First-principles data

Q: What does r2SCAN with HSE06 band edges give for S_i in Cu2SiS3 (space group Cmc21, orthorhombic) (remark: further charges may be stable)?
A: The zero phonon line (hole capture at charge -2) is 1.41 eV, the relaxation energy (hole capture at charge -2) is 0.18 eV, the mean phonon energy (hole capture at charge -2) is 33 meV, the lower bound on the Huang Rhys factor (hole capture at charge -2) is 5.5, the classical barrier to nonradiative capture (hole capture at charge -2) is 2.04 eV and the emission peak if radiative (hole capture at charge -2) is 1.22 eV.

Task: estimate the r2SCAN+rVV10 with HSE06 band edges result for Ti_i in RbTi2Br9 (space group P2/c, monoclinic) (remark: further charges may be stable).
Answer: zero phonon line (hole capture at charge +1) 1.47 eV, relaxation energy (hole capture at charge +1) 0.18 eV, mean phonon energy (hole capture at charge +1) 26 meV, lower bound on the Huang Rhys factor (hole capture at charge +1) 6.7, classical barrier to nonradiative capture (hole capture at charge +1) 2.36 eV and emission peak if radiative (hole capture at charge +1) 1.29 eV

Q: What does r2SCAN+rVV10 with HSE06 band edges give for Va_Sb in ZnAlSbTe (space group R3m, rhombohedral) (remark: further charges may be stable)?
A: The zero phonon line (hole capture at charge -3) is 1.28 eV, the relaxation energy (hole capture at charge -3) is 0.17 eV, the mean phonon energy (hole capture at charge -3) is 23 meV, the lower bound on the Huang Rhys factor (hole capture at charge -3) is 7.3, the classical barrier to nonradiative capture (hole capture at charge -3) is 1.85 eV and the emission peak if radiative (hole capture at charge -3) is 1.11 eV.

Task: estimate the r2SCAN with HSE06 band edges result for N on O's site in BaLa2ZnO5 (space group I4/mcm) (site 16l at 0.15 0.65 0.37) (remark: further charges may be stable).
Answer: zero phonon line (electron capture at charge 0) 2.90 eV, relaxation energy (electron capture at charge 0) 0.90 eV, mean phonon energy (electron capture at charge 0) 52 meV, lower bound on the Huang Rhys factor (electron capture at charge 0) 17.1, classical barrier to nonradiative capture (electron capture at charge 0) 1.12 eV and emission peak if radiative (electron capture at charge 0) 2.00 eV

Task: estimate the r2SCAN with HSE06 band edges result for La on Ba's site in Ba2WO3F4 (space group Cc) (site 4a at 0 0.12 0) (remark: further charges may be stable).
Answer: zero phonon line (hole capture at charge 0) 4.28 eV, relaxation energy (hole capture at charge 0) 1.06 eV, mean phonon energy (hole capture at charge 0) 80 meV, lower bound on the Huang Rhys factor (hole capture at charge 0) 13.1, classical barrier to nonradiative capture (hole capture at charge 0) 2.45 eV and emission peak if radiative (hole capture at charge 0) 3.22 eV

Task: estimate the r2SCAN with HSE06 band edges result for S on O's site in LaSb5O12 (space group R-3m) (site 18h at 0.13 0.87 0.72) (remark: further charges may be stable).
Answer: zero phonon line (electron capture at charge +1) 3.59 eV, relaxation energy (electron capture at charge +1) 0.95 eV, mean phonon energy (electron capture at charge +1) 45 meV, lower bound on the Huang Rhys factor (electron capture at charge +1) 21.0 and emission peak if radiative (electron capture at charge +1) 2.64 eV

Q: What does r2SCAN with HSE06 band edges give for Va_Ge in LaGeBO5 stillwellite (space group P31, trigonal)?
A: The zero phonon line (electron capture at charge -2) is 3.28 eV, the relaxation energy (electron capture at charge -2) is 3.79 eV, the mean phonon energy (electron capture at charge -2) is 44 meV, the lower bound on the Huang Rhys factor (electron capture at charge -2) is 86.2 and the classical barrier to nonradiative capture (electron capture at charge -2) is 0.02 eV.

Task: estimate the r2SCAN with HSE06 band edges result for Va_Zr in scheelite-type ZrSiO4.
Answer: zero phonon line (electron capture at charge -3) 3.68 eV, relaxation energy (electron capture at charge -3) 1.41 eV, mean phonon energy (electron capture at charge -3) 73 meV, lower bound on the Huang Rhys factor (electron capture at charge -3) 19.3, classical barrier to nonradiative capture (electron capture at charge -3) 0.91 eV and emission peak if radiative (electron capture at charge -3) 2.26 eV

Q: What does HSE give for O_i in cubic Sc2O3 (space group Ia-3, cubic)?
A: The zero phonon line (electron capture at charge +1) is 4.81 eV, the relaxation energy (electron capture at charge +1) is 1.41 eV, the mean phonon energy (electron capture at charge +1) is 92 meV, the lower bound on the Huang Rhys factor (electron capture at charge +1) is 15.3, the classical barrier to nonradiative capture (electron capture at charge +1) is 2.06 eV and the emission peak if radiative (electron capture at charge +1) is 3.41 eV.

Q: What does r2SCAN+rVV10 with HSE06 band edges give for F_i in PNF2 (space group Cmc21, orthorhombic)?
A: The zero phonon line (electron capture at charge 0) is 4.33 eV, the relaxation energy (electron capture at charge 0) is 1.36 eV, the mean phonon energy (electron capture at charge 0) is 102 meV, the lower bound on the Huang Rhys factor (electron capture at charge 0) is 13.3, the classical barrier to nonradiative capture (electron capture at charge 0) is 1.63 eV and the emission peak if radiative (electron capture at charge 0) is 2.98 eV.

Task: estimate the r2SCAN with HSE06 band edges result for Va_F in β-BaAlF5 (on the 4e position, fractional coordinates 0.43, 0.62, 0.45).
Answer: zero phonon line (hole capture at charge 0) 7.41 eV, relaxation energy (hole capture at charge 0) 2.44 eV, mean phonon energy (hole capture at charge 0) 51 meV, lower bound on the Huang Rhys factor (hole capture at charge 0) 48.0, classical barrier to nonradiative capture (hole capture at charge 0) 2.53 eV and emission peak if radiative (hole capture at charge 0) 4.97 eV

Task: estimate the r2SCAN with HSE06 band edges result for Ce_In in ordered In1.5Ga0.5O3 (space group R-3, rhombohedral) (remark: further charges may be stable).
Answer: zero phonon line (hole capture at charge 0) 2.08 eV, relaxation energy (hole capture at charge 0) 0.65 eV, mean phonon energy (hole capture at charge 0) 67 meV, lower bound on the Huang Rhys factor (hole capture at charge 0) 9.6, classical barrier to nonradiative capture (hole capture at charge 0) 0.79 eV and emission peak if radiative (hole capture at charge 0) 1.43 eV

Q: What does r2SCAN with HSE06 band edges give for Li on Mg's site in CaMgP2O7 (space group P-1) (remark: further charges may be stable)?
A: The zero phonon line (electron capture at charge 0) is 5.39 eV, the relaxation energy (electron capture at charge 0) is 1.64 eV, the mean phonon energy (electron capture at charge 0) is 76 meV, the lower bound on the Huang Rhys factor (electron capture at charge 0) is 21.8, the classical barrier to nonradiative capture (electron capture at charge 0) is 2.13 eV and the emission peak if radiative (electron capture at charge 0) is 3.75 eV.

Task: estimate the r2SCAN with HSE06 band edges result for Zr vacancy in Pb2ZrTiO6 (space group R3m).
Answer: zero phonon line (electron capture at charge 0) 2.75 eV and mean phonon energy (electron capture at charge 0) 105 meV

Task: estimate the r2SCAN with HSE06 band edges result for Ta_W in Ag2W2O7 (space group P-1, triclinic) (Wyckoff position 2i (0.23, 0.79, 0.05)) (remark: further charges may be stable).
Answer: zero phonon line (electron capture at charge 0) 2.18 eV, relaxation energy (electron capture at charge 0) 0.47 eV, mean phonon energy (electron capture at charge 0) 72 meV, classical barrier to nonradiative capture (electron capture at charge 0) 1.55 eV, emission peak if radiative (electron capture at charge 0) 1.71 eV and emission width at 300 K (electron capture at charge 0) 0.46 eV

Q: What does r2SCAN+rVV10 with HSE06 band edges give for Va_S in Tl3SbS3 (space group R3m, rhombohedral) (remark: further charges may be stable)?
A: The zero phonon line (hole capture at charge 0) is 1.01 eV, the relaxation energy (hole capture at charge 0) is 0.34 eV, the mean phonon energy (hole capture at charge 0) is 20 meV, the lower bound on the Huang Rhys factor (hole capture at charge 0) is 17.1, the classical barrier to nonradiative capture (hole capture at charge 0) is 0.33 eV and the emission peak if radiative (hole capture at charge 0) is 0.67 eV.

Task: estimate the r2SCAN with HSE06 band edges result for Co on Mg's site in wolframite-type MgMoO4 (space group P2/c) (remark: further charges may be stable).
Answer: zero phonon line (electron capture at charge +1) 2.07 eV, relaxation energy (electron capture at charge +1) 0.69 eV, mean phonon energy (electron capture at charge +1) 70 meV, lower bound on the Huang Rhys factor (electron capture at charge +1) 9.7 and emission peak if radiative (electron capture at charge +1) 1.38 eV

Task: estimate the r2SCAN with HSE06 band edges result for O vacancy in ZnWO4 (space group P2/c) (site 4g at 0.28 0.39 0.06) (remark: further charges may be stable).
Answer: zero phonon line (hole capture at charge +1) 3.17 eV, relaxation energy (hole capture at charge +1) 1.21 eV, mean phonon energy (hole capture at charge +1) 54 meV, lower bound on the Huang Rhys factor (hole capture at charge +1) 22.5, classical barrier to nonradiative capture (hole capture at charge +1) 0.79 eV and emission peak if radiative (hole capture at charge +1) 1.96 eV

Q: What does r2SCAN+rVV10 with HSE06 band edges give for Mn on Mg's site in Mg(NH3)2Cl2 (space group C2/m) (remark: The perfect crystal gains by a distortion that a defect or a carrier set off in another calculation, so it is probably unstable at 0 K, and these numbers are for the undistorted form)?
A: The zero phonon line (electron capture at charge +1) is 4.46 eV, the relaxation energy (electron capture at charge +1) is 1.10 eV, the mean phonon energy (electron capture at charge +1) is 58 meV, the lower bound on the Huang Rhys factor (electron capture at charge +1) is 19.0, the classical barrier to nonradiative capture (electron capture at charge +1) is 2.57 eV and the emission peak if radiative (electron capture at charge +1) is 3.36 eV.

Task: estimate the r2SCAN with HSE06 band edges result for Y vacancy in YSi3N5 (space group P212121).
Answer: zero phonon line (electron capture at charge -2) 3.09 eV, relaxation energy (electron capture at charge -2) 0.78 eV, mean phonon energy (electron capture at charge -2) 87 meV, lower bound on the Huang Rhys factor (electron capture at charge -2) 8.9, classical barrier to nonradiative capture (electron capture at charge -2) 1.73 eV and emission peak if radiative (electron capture at charge -2) 2.32 eV

Task: estimate the r2SCAN with HSE06 band edges result for Mn_i in cubic diamond (C).
Answer: zero phonon line (electron capture at charge +1) 3.38 eV, relaxation energy (electron capture at charge +1) 0.40 eV, mean phonon energy (electron capture at charge +1) 52 meV, lower bound on the Huang Rhys factor (electron capture at charge +1) 7.7, classical barrier to nonradiative capture (electron capture at charge +1) 5.56 eV and emission peak if radiative (electron capture at charge +1) 2.98 eV

Q: What does r2SCAN with HSE06 band edges give for O_N in SrMgP3O2N5 (space group P21/c, monoclinic) (on the 4e position, fractional coordinates 0.32, 0.02, 0.7)?
A: The zero phonon line (hole capture at charge -1) is 2.87 eV, the relaxation energy (hole capture at charge -1) is 1.26 eV, the mean phonon energy (hole capture at charge -1) is 78 meV, the lower bound on the Huang Rhys factor (hole capture at charge -1) is 16.2 and the emission peak if radiative (hole capture at charge -1) is 1.61 eV.

Q: What does r2SCAN with HSE06 band edges give for Ga_C in Si2(CN2)N2 (space group Aea2, orthorhombic) (remark: further charges may be stable)?
A: The zero phonon line (electron capture at charge 0) is 3.62 eV, the relaxation energy (electron capture at charge 0) is 0.74 eV, the mean phonon energy (electron capture at charge 0) is 82 meV, the lower bound on the Huang Rhys factor (electron capture at charge 0) is 9.1, the classical barrier to nonradiative capture (electron capture at charge 0) is 2.78 eV and the emission peak if radiative (electron capture at charge 0) is 2.88 eV.

Q: What does r2SCAN with HSE06 band edges give for N_Al in ordered In0.5Al0.5N (space group Pmc21, orthorhombic)?
A: The zero phonon line (hole capture at charge 0) is 1.48 eV, the relaxation energy (hole capture at charge 0) is 0.39 eV, the mean phonon energy (hole capture at charge 0) is 81 meV, the lower bound on the Huang Rhys factor (hole capture at charge 0) is 4.8, the classical barrier to nonradiative capture (hole capture at charge 0) is 0.77 eV and the emission peak if radiative (hole capture at charge 0) is 1.09 eV.